- Cd6SnS3Se4 (Cm, #8): PBEsol unit cell volume 607.9 Å³, number of formula units Z 2
- HgMg2S2Te (P3m1, #156): r2SCAN unit cell volume 322.5 Å³, number of formula units Z 2
- TaVN (P4/nmm, #129): PBEsol unit cell volume 68.48 Å³, number of formula units Z 2
- CsNO3 (P31, #144): RPBE unit cell volume 995.8 Å³, number of atoms in the cell 45